First-principles data

Crystal, Method, Remark, Static dielectric constant
"amorphous Te-Sb-In (12 at.% Sb and 11 at.% In, balance Te)", r2SCAN+rVV10, a learned potential made the glass, 49.2